At the DFT (r2SCAN) level, monoclinic La8RhAg2 in C2/m shows an avg. Bader vol. (La) of 30.5 Å³, an avg. Bader vol. (Rh) of 32.7 Å³ and an avg. Bader vol. (Ag) of 35.3 Å³.

At the DFT (r2SCAN) level, Ac(SeO3)Cl in Pnma shows an avg. Bader vol. (Ac) of 23.0 Å³, an avg. Bader vol. (Se) of 17.8 Å³, an avg. Bader vol. (Cl) of 38.5 Å³ and an avg. Bader vol. (O) of 18.4 Å³.

According to DFT (r2SCAN), BaMnGa2Ge in P4/mmm has an avg. Bader vol. (Ba) of 26.1 Å³, an avg. Bader vol. (Mn) of 13.6 Å³, an avg. Bader vol. (Ga) of 22.5 Å³ and an avg. Bader vol. (Ge) of 25.8 Å³.

At the r2SCAN+rVV10 level, KHfCl14 in P1 shows an avg. Bader vol. (K) of 20.9 Å³, an avg. Bader vol. (Hf) of 11.7 Å³ and an avg. Bader vol. (Cl) of 29.7 Å³.

At the DFT (r2SCAN) level, hexagonal YPd3AuB in P6/mmm shows an avg. Bader vol. (Y) of 16.0 Å³, an avg. Bader vol. (Pd) of 17.7 Å³, an avg. Bader vol. (Au) of 21.9 Å³ and an avg. Bader vol. (B) of 7.1 Å³.

According to r2SCAN+U, monoclinic CuNiCr2O8 in C2/m has an avg. Bader vol. (Cu) of 8.9 Å³, an avg. Bader vol. (Ni) of 8.5 Å³, an avg. Bader vol. (Cr) of 7.2 Å³ and an avg. Bader vol. (O) of 13.7 Å³.

According to DFT (r2SCAN), orthorhombic CuGe3P4 in Pmn2_1 has an avg. Bader vol. (Cu) of 14.3 Å³, an avg. Bader vol. (Ge) of 17.0 Å³ and an avg. Bader vol. (P) of 22.6 Å³.